According to HSE06 with spin–orbit coupling, holes in Al7BN8 [Cm] has a Seebeck coefficient at 600 K (doping 1e+18 per cm³) of 692 μV/K, a Seebeck coefficient at 600 K (doping 1e+19 per cm³) of 495 μV/K, a Seebeck coefficient at 600 K (doping 1e+20 per cm³) of 305 μV/K and a Seebeck coefficient at 600 K (doping 1e+21 per cm³) of 161 μV/K. According to DFT (r2SCAN), Pd12Au6Sn [R-3] has an electrons per atom (filled shells, Sn 5p) of 2.4 and a band centre from the Fermi level (filled shells, Sn 5p) of -4.13 eV. At the PET-OMAD-S (machine-learned potential) level, WIr5 [Cmmm] shows a volume of 14 Å³/atom. According to DFT (r2SCAN), Mg2Ag7Sn2Sb [Cmmm] has an absorption of a small sphere in water (400 to 700 nm) of 17 μm²/μm³ and an absorption of a small sphere in water (700 to 1350 nm) of 4.5 μm²/μm³. According to hybrid DFT (HSE06), W6NiGa [Pm-3] (remark: doubtful: it includes the strain energy of another functional's geometry) has a formation energy of 0.2 eV/atom. According to DFT (r2SCAN), ScMg2Ir [Cmcm] has a colour CIELAB (L*) of 73, a colour CIELAB (a*) of 5, a colour CIELAB (b*) of -1 and a colour CIELAB (C*) of 6. At the DFT (r2SCAN) level, double perovskite Sr2YbRuO6 shows a density of 6.76 g/cm³. At the r²SCAN+rVV10 level, P41212 SiO2(001) on C2/c PrNbO4(110) shows a shortest distance across of 1.66 Å.